## Cs2MoO2F4 (Cmc21)
r²SCAN results
band gap Eg neglecting spin-orbit coupling (r2SCAN): 4.02 eV

## Rb2SeO4 (Pnma)
r²SCAN results
band gap Eg neglecting spin-orbit coupling (r2SCAN): 4.76 eV

## monoclinic Ti₃Ca₂O₈ (C2/m, No. 12)
r²SCAN results
band gap Eg neglecting spin-orbit coupling (r2SCAN): 3.24 eV

## orthorhombic AuLi₃S₂ (Ibam, No. 72)
r²SCAN results
band gap Eg neglecting spin-orbit coupling (r2SCAN): 2.39 eV

## orthorhombic AuRb₃Ge₄ (Pmmn, No. 59)
r²SCAN results
band gap Eg neglecting spin-orbit coupling (r2SCAN): 1.07 eV

## TlZrS2F (P21/m)
r²SCAN results
band gap Eg neglecting spin-orbit coupling (r2SCAN): 1.45 eV

## tetragonal AlAgSiTe₄ (I-4, No. 82)
r²SCAN results
band gap Eg neglecting spin-orbit coupling (r2SCAN): 1.40 eV

## tetragonal Li₃NaSiO₄ (I4₁/a, No. 88)
r²SCAN results
band gap Eg neglecting spin-orbit coupling (r2SCAN): 5.44 eV